BaAl2Te4 (space group I422) | HSEsol | unit cell volume (14 atoms) 479.8 Å³ | volume per atom 34.27 Å³
tetragonal NdTi₅Sb (space group I4/mmm, No. 139) | DFT-r2SCAN | unit cell volume 584.1 Å³ | number of atoms in the cell 28